DFT results

Zn2WO4 [C2/c], W on Zn's site; HSE06; charge-state transition level (3+/2+) referenced to the VBM 0.07 eV; charge-state transition level (3+/2+) under the CBM 1.80 eV; charge-state transition level (2+/+) referenced to the VBM 0.45 eV; charge-state transition level (2+/+) under the CBM 1.42 eV; charge-state transition level (+/0) referenced to the VBM 0.61 eV; charge-state transition level (+/0) under the CBM 1.26 eV
AlSb [F-43m, no. 216], antimony-site tin; r²SCAN+rVV10 with HSE06 band edges (remark: further charges may be stable); charge-state transition level (0/-) referenced to the VBM 0.28 eV; charge-state transition level (0/-) under the CBM 1.48 eV
Al2Ca3O6 [I4/mmm, no. 139], vacancy on the oxygen sublattice, 8g site at (0, 0.5, 0.08); DD-RSH-CAM; charge-state transition level (2+/+) referenced to the VBM 4.16 eV; charge-state transition level (2+/+) under the CBM 1.72 eV; charge-state transition level (+/0) referenced to the VBM 4.29 eV; charge-state transition level (+/0) under the CBM 1.60 eV; charge-state transition level (0/-) referenced to the VBM 4.80 eV; charge-state transition level (0/-) under the CBM 1.08 eV
BiYO3 [R3c, no. 161], hydrogen at an interstitial site; DD-RSH-CAM (remark: further charges may be stable); charge-state transition level (+/-) referenced to the VBM 3.76 eV; charge-state transition level (+/-) under the CBM 1.30 eV
rock salt SrS, strontium self-interstitial; r²SCAN+rVV10 with HSE06 band edges (remark: further charges may be stable); charge-state transition level (2+/+) referenced to the VBM 3.18 eV; charge-state transition level (2+/+) under the CBM 0.27 eV
CuSrAs [P6_3/mmc, no. 194], hydrogen at an interstitial site; HSE06; charge-state transition level (0/-) referenced to the VBM 0.00 eV; charge-state transition level (0/-) under the CBM 0.54 eV
2H-AlCuO2, oxygen self-interstitial; r²SCAN with HSE06 band edges (remark: further charges may be stable); charge-state transition level (0/-) referenced to the VBM 2.11 eV; charge-state transition level (0/-) under the CBM 1.39 eV; charge-state transition level (-/2-) referenced to the VBM 2.53 eV; charge-state transition level (-/2-) under the CBM 0.96 eV
Y2Si2O7 [P2_1/m, no. 11], yttrium-site zirconium; r²SCAN with HSE06 band edges (remark: further charges may be stable); charge-state transition level (+/0) referenced to the VBM 5.31 eV; charge-state transition level (+/0) under the CBM 1.77 eV; charge-state transition level (0/2-) referenced to the VBM 6.08 eV; charge-state transition level (0/2-) under the CBM 0.99 eV; charge-state transition level (2-/3-) under the CBM 0.52 eV
InCd2AgSe4 [I-42m, no. 121], selenium-site nitrogen; DD-RSH-CAM; charge-state transition level (0/-) referenced to the VBM 0.56 eV; charge-state transition level (0/-) under the CBM 1.08 eV
wurtzite AlN [P6_3mc, no. 186], sulfur–zinc complex (S_N–Zn_Al); PBE0; charge-state transition level (+/0) referenced to the VBM 0.70 eV
scheelite-type ZnSrF4, vacancy on the fluorine sublattice; HSE06 (remark: further charges may be stable); charge-state transition level (+/-) referenced to the VBM 6.09 eV; charge-state transition level (+/-) under the CBM 1.51 eV
Ta3SBr7 [Cm, no. 8], hydrogen at an interstitial site; DD-RSH-CAM; charge-state transition level (+/0) referenced to the VBM 0.64 eV; charge-state transition level (+/0) under the CBM 1.39 eV; charge-state transition level (0/-) referenced to the VBM 1.57 eV; charge-state transition level (0/-) under the CBM 0.46 eV